Calculated properties

| Crystal | Symmetry | System | Theory | Remark | Result |
|---|---|---|---|---|---|
| La2Pt4Ga3Sb | P-4m2 | - | r²SCAN | - | mean atomic volume 20 Å^3/atom |
| rhombohedral La$_2$Ru$_3$Si | R$\bar{3}$m, no. 166 | - | r²SCAN | - | d$_{NN}$(Ru–Si) 2.56 Å; d$_{NN}$(La–Ru) 2.87 Å |
| AlF$_3$(0001) deposited on Na$_3$Sb(0001) | - | - | r²SCAN+rVV10 | - | W$_{sep}$ 0.99 J/m^2; shortest interatomic distance across the interface 2.07 Å; interface dipole 2.68 eV |
| Fe2Pd3Pt3 | Pmmm | - | r²SCAN | - | modulus of elasticity in shear 80.6 GPa; modulus of elasticity 215 GPa; Poisson ratio 0.33; density 14.5 g cm⁻³; inverse volume compressibility 217 GPa; universal anisotropy 0.53 |
| orthorhombic ordered Ba$_{0.25}$Sr$_{0.75}$O | Cmmm, no. 65 | O interstitial (O$_{i}$), under the most favorable growth conditions for the defect | r²SCAN with HSE06 band edges | further charges may be stable | formation energy with the Fermi level at midgap 1.33 eV |
| C13H8Br2ClNO | P-1 | - | r²SCAN+rVV10 | - | V$_{zz}$(O) 13.3 ×10²¹ V/m²; η of the EFG at O 0.32; magnitude of C$_Q$(O) 8.24 MHz; highest O NQR frequency 2.42 MHz; V$_{zz}$(N) -7.67 ×10²¹ V/m²; η of the EFG at N 0.01 |
| trigonal lead bromide iodide | P3m1, no. 156 | - | r²SCAN+rVV10 | - | ΔE$_{hull}$ 23 meV per atom; cohesive energy 2.88 eV/atom; density 5.94 g cm⁻³; formation enthalpy with spin-orbit coupling -0.781 eV/atom |
| triclinic SrMoO$_3$(SeO$_3$) | P$\bar{1}$, no. 2 | - | r²SCAN shifted to the HSE06 gap | - | lowest photon energy with direct absorption coefficient α$_{dir}$ ≥ 1 μm⁻¹ 3.73 eV; theoretical optical absorption onset relative to E$_g$ 0.12 eV; lowest photon energy with direct absorption coefficient α$_{dir}$ ≥ 10 μm⁻¹ 4.34 eV; direct absorption coefficient at 589 nm 0.00 per μm; limiting efficiency of a 0.5-micrometre-thick solar cell based on the direct absorption spectrum 0.4 % |